compound & space group & theory & HSE06 band gap change under 1% in-plane tensile strain [meV] \\
\hline
BiGeTe3 & P-31m & HSE06, on optB86b-vdW's cells & 15 \\